Computed values

With hybrid DFT (HSE06), we obtain for C17H17ClO4 [P-1, triclinic] a computed smallest valence-to-conduction band separation at the same k-point of 3.29 eV and a computed E_g^SOC of 3.29 eV.

Calculations on In2NpBr6 [P21/c, monoclinic] with r2SCAN+U yield a computed smallest valence-to-conduction band separation at the same k-point of 1.38 eV and a computed E_g^SOC of 1.33 eV.

With r2SCAN+rVV10, we obtain for Hg2PaBr4 [C2/m, monoclinic] a computed smallest valence-to-conduction band separation at the same k-point of 0.80 eV and a computed E_g^SOC of 0.65 eV.

Calculations on Ca2FeAl2Si4BO16 [P-1, triclinic] with r2SCAN+U yield a computed smallest valence-to-conduction band separation at the same k-point of 1.45 eV.

Calculations on KCu2HfBr8 [P-1, triclinic] with hybrid DFT (HSE06) yield a computed smallest valence-to-conduction band separation at the same k-point of 0.95 eV and a computed E_g^SOC of 0.93 eV.

Calculations on Dy3SbO3 [C2/m] with hybrid DFT (HSE06) (remark: 4f levels left out) yield a computed smallest valence-to-conduction band separation at the same k-point of 1.45 eV, a computed E_g^SOC of 0.91 eV and a computed lowest direct bandgap including spin-orbit interaction of 1.44 eV.

Calculations on Ba2B10O17 [P-1, triclinic] with hybrid DFT (HSE06) yield a computed smallest valence-to-conduction band separation at the same k-point of 7.72 eV.

With hybrid DFT (HSE06), we obtain for Tl4Mo5O17 [P-1, triclinic] a computed smallest valence-to-conduction band separation at the same k-point of 3.31 eV and a computed E_g^SOC of 3.24 eV.